- glassy Fe0.64Nb0.1B0.17C0.09: r²SCAN (remark: a learned potential made the glass) density 7.380 g/cm³, mean coordination 11.8, mean bond length 2.489 Å, formation energy 0.0484 eV/atom
- Sc4SbSeI4 (No. 10): r²SCAN density 4.88 g/cm³, energy above competing phases 9 meV/atom, cohesive energy 4.03 eV/atom, states at Fermi level 0.50 per eV per atom
- amorphous Zr80Te20 oxide: r²SCAN+rVV10 (remark: a learned potential made the glass) density 5.512 g/cm³, Young's modulus 105.110 GPa, mean coordination of the cations 6.123, mean bond length 2.114 Å, formation energy -3.136 eV/atom
- Cs2MgTiTe4 (No. 121): r²SCAN density 4.477 g/cm³, mean distance to the nearest neighbour 2.914 Å, lattice constant a 9.305 Å, lattice constant c 7.269 Å, mean distance from the Ti site to its 4 nearest neighbours 2.640 Å
- Ca4GeSi (No. 26): r²SCAN+rVV10 density 2.64 g/cm³, energy above competing phases 0 meV/atom, cohesive energy 3.60 eV/atom
- ilmenite-type cadmium titanate: GGA-PBEsol density 5.874 g/cm³, mean distance to the nearest neighbour 1.950 Å, lattice constant a 5.242 Å, lattice constant c 14.85 Å, mean distance from the Cd site to its 4 nearest neighbours 2.267 Å; vs observed: density 5.8 g/cm³ (ilmenite), a = 5.234, c = 14.822 Å (ilmenite, powder)
- AlSbO3S (P-1): r²SCAN+rVV10 density 3.88 g/cm³, energy above competing phases 50 meV/atom, cohesive energy 5.02 eV/atom
- CrSnSeO4 (R-3m): r²SCAN+U+rVV10 density 5.78 g/cm³, energy above competing phases 322 meV/atom, states at Fermi level 0.10 per eV per atom